Compound, Space group, Functional, Result
monoclinic Ca2As3, "P2/c, No. 13", r²SCAN, ∂Eg/∂p -34.4 meV/GPa; calculated band-gap deformation potential dE_g/d ln V 1.57 eV; calculated rate of change of the minimum vertical gap with the natural logarithm of volume 0.88 eV; bulk modulus (K) 45.7 GPa
SrCr2O4, P21/m, r2SCAN+U, ∂Eg/∂p 3.9 meV/GPa; calculated band-gap deformation potential dE_g/d ln V -0.59 eV; calculated rate of change of the minimum vertical gap with the natural logarithm of volume -2.11 eV; slope of ln(magnetic moment) vs. ln(volume) 0.19; bulk modulus (K) 149 GPa